DFT results

Calculations on FeSbO3 (Cmc21) with r²SCAN+U, an upper bound yield a depth of the polar well of 237.3 meV per atom and a barrier to reversing the polarisation of 237.3 meV per atom.